{"formula": "ScBiSTe₂", "sg": "#160", "xc": "PBE+D3(BJ)", "cell volume V (hexagonal axes) [Å³]": 411.8, "number of formula units Z": 3, "volume per atom [Å³]": 27.46}
{"formula": "AuGe2", "sg": "Pbca", "xc": "optB86b-vdW", "cell volume V (Z = 4) [Å³]": 237.4}
{"formula": "Co₅Ir", "sg": "#189", "xc": "MACE-MPA-0 (machine-learned potential)", "unit cell volume (Z = 1) [Å³]": 69.52}
{"formula": "HfRaSe₃", "sg": "#62", "xc": "r²SCAN+rVV10", "unit cell volume (20 atoms) [Å³]": 564.6}
{"formula": "La₃Ca₂Ge₃", "sg": "#193", "xc": "r2SCAN meta-GGA", "unit-cell volume (16 atoms) [Å³]": 469.8, "volume per atom [Å³]": 29.36}
{"formula": "Sn₅HfSr₄O₁₆", "sg": "#8", "xc": "r²SCANh", "unit cell volume [Å³]": 802.4, "number of formula units Z": 2}
{"formula": "GaAl₃", "sg": "#221", "xc": "HSE06 hybrid DFT", "conventional cell volume [Å³]": 66.26, "number of formula units Z": 1}
{"formula": "AuWTi₂", "sg": "#40", "xc": "r2SCAN meta-GGA", "unit-cell volume [Å³]": 258.8, "number of atoms in the cell": 16}